We ran DFT-r2SCAN on a-Cu31N25Zr44 (remark: a learned potential made the glass) and found that its density is 6.997 g/cm³, its mean coordination is 10.277, its mean bond length is 2.754 Å and its formation energy is -0.798 eV/atom.